crystal & space group & case & functional & remark & relative energy taking the Pmm2 atomic ordering with 57% unlike-species pairs as zero [meV atom⁻¹] \\
\hline
ZnMg$_3$SeS$_2$Te & Pmm2, no. 25 & Pmm2-ordered, unlike-pair fraction 29% & MS-PBEl & doubtful: it includes the strain energy of another functional's geometry & -3.367 \\